Computed values

| compound | symmetry | system | method | remark | result |
|---|---|---|---|---|---|
| Al3Mn4Mo2C3 | Cmcm, No. 63 | double counting: fixed, bands: r2scan, kelvin: 600 | r2SCAN+DMFT at 600 K with a fixed double counting | - | magnetic ions' share of the states at the poorer edge of the gap by DMFT, taken as 0 if there is no gap or a wide band sets it 0.00 % |
| Ba4Y2Fe2O11 | Pmc21 | - | hybrid DFT (HSE06) | - | calculated least direct gap 2.17 eV |
| AlBNAs | Pmm2 | - | DFT (PBEsol) | - | transverse speed of sound in a polycrystal 3.843 km/s; elastic Debye temperature 556.7 K |
| TaMgLaSrO6 | Pc, No. 7 | - | DFT (r2SCAN) | signs depend on the cell's orientation | second-harmonic coefficient (d32) 2.60 pm/V; second-harmonic coefficient (d31) -2.17 pm/V; second-harmonic coefficient (d11) 1.53 pm/V; second-harmonic coefficient (d13) -1.05 pm/V; second-harmonic coefficient (d12) -0.81 pm/V; second-harmonic coefficient (d33) 0.20 pm/V |